Computed values

HgMnWO6 (space group #149) by r2SCAN+U → mass density 8.13 g cm⁻³
CH2As4 (space group #6) by rVV10 → mass density 4.123 g cm⁻³, mean nearest-neighbor separation 1.742 angstrom, cell parameter a 6.310 angstrom, b-axis length 3.564 angstrom, length of lattice vector c 6.345 angstrom, β (conventional cell) 117.7 degrees
LaCoSi3 (space group #107) by r2SCAN → mass density 5.60 g cm⁻³, energy above the convex hull of competing phases -5 meV/atom, atomisation energy per atom 5.15 eV/atom, DOS(E_F) 0.37 per eV per atom
amorphous Ge10Sb17Te73 (at.%) by r2SCAN+rVV10 (remark: a learned potential made the glass) → ρ 5.731 g cm⁻³, modulus of elasticity in tension 22.366 GPa, mean coordination number ⟨r⟩ 2.565, average nearest-neighbor bond length 2.812 angstrom, energy of formation 0.045 eV/atom
amorphous TiO2–Al2O3–ZrO2 (80.9 mol% TiO2, 12.4 mol% Al2O3, 6.7 mol% ZrO2) by r2SCAN+rVV10 (remark: a learned potential made the glass) → ρ 3.922 g cm⁻³, modulus of elasticity in tension 134.568 GPa, mean cation coordination number 5.562, average nearest-neighbor bond length 1.936 angstrom, energy of formation -3.295 eV/atom
amorphous Hf0.67Zr0.33O1.61N0.26 by r2SCAN+rVV10 (remark: a learned potential made the glass) → ρ 8.31 g cm⁻³
HfTaN3 (space group #73) by r2SCAN → mass density 11.01 g cm⁻³, energy above the convex hull of competing phases -32 meV/atom, atomisation energy per atom 7.32 eV/atom
amorphous Si0.91B0.09O0.69N0.84 by r2SCAN+rVV10 (remark: a learned potential made the glass) → ρ 2.706 g cm⁻³, modulus of elasticity in tension 164.010 GPa, mean cation coordination number 3.924, average nearest-neighbor bond length 1.683 angstrom, energy of formation -1.769 eV/atom
RbAlW2O8 (space group #164) by r2SCAN → mass density 5.02 g cm⁻³, atomisation energy per atom 6.14 eV/atom
CaMg15SnSi7O32 (space group #8) by r2SCAN0 → mass density 3.76 g cm⁻³, energy above the convex hull of competing phases 112 meV/atom
ZnHfN2 (space group #156) by r2SCAN → mass density 9.37 g cm⁻³, energy above the convex hull of competing phases -69 meV/atom, atomisation energy per atom 5.53 eV/atom
Pb12O17 (space group #10) by r2SCAN → mass density 8.92 g cm⁻³, energy above the convex hull of competing phases 11 meV/atom, atomisation energy per atom 3.95 eV/atom
Sc2ZrTe3 (space group R-3m) by r2SCAN+rVV10 → mass density 6.32 g cm⁻³, energy above the convex hull of competing phases 90 meV/atom, atomisation energy per atom 4.82 eV/atom, DOS(E_F) 0.53 per eV per atom
Ba3Sn3Bi4 (space group #220) by r2SCAN → mass density 7.06 g cm⁻³, energy above the convex hull of competing phases 142 meV/atom, atomisation energy per atom 3.05 eV/atom, DOS(E_F) 0.52 per eV per atom
Co7Pt (space group #225) by r2SCAN → mass density 10.90 g cm⁻³, energy above the convex hull of competing phases 49 meV/atom, atomisation energy per atom 4.85 eV/atom, DOS(E_F) 0.81 per eV per atom
AgIrCu (space group #129) by r2SCAN → mass density 14.11 g cm⁻³, mean nearest-neighbor separation 2.605 angstrom, cell parameter a 2.704 angstrom, length of lattice vector c 11.71 angstrom, average nearest-neighbor distance at the 12-coordinate Ag site 2.844 angstrom
AcAg2Cd (space group #225) by r2SCAN → mass density 9.13 g cm⁻³, atomisation energy per atom 2.80 eV/atom, DOS(E_F) 1.096 per eV per atom
Zr3SnO8 (space group #121) by r2SCAN → mass density 6.32 g cm⁻³, energy above the convex hull of competing phases 54 meV/atom, atomisation energy per atom 6.79 eV/atom
Ca4MgGa8O17 (space group #5), NM calculation by r2SCAN+U → mass density 4.97 g cm⁻³
Hf3B2C2 (space group #166) by r2SCAN → mass density 12.08 g cm⁻³, energy above the convex hull of competing phases 36 meV/atom, atomisation energy per atom 7.75 eV/atom, DOS(E_F) 0.15 per eV per atom
SrLaAuS3 (space group #63) by r2SCAN (remark: elastically unstable) → mass density 5.82 g cm⁻³
amorphous Sb7Se84S9 (at.%) by r2SCAN+rVV10 → ρ 4.186 g cm⁻³, modulus of elasticity in tension 12.087 GPa, average nearest-neighbor bond length 2.391 angstrom
amorphous Fe57P16Si16Co11 by r2SCAN (remark: a learned potential made the glass) → ρ 6.837 g cm⁻³, mean coordination number ⟨r⟩ 11.815, average nearest-neighbor bond length 2.536 angstrom, energy of formation -0.150 eV/atom
Ba3Al5 (space group #194), NM calculation by r2SCAN → mass density 3.77 g cm⁻³, atomisation energy per atom 3.30 eV/atom, DOS(E_F) 0.399 per eV per atom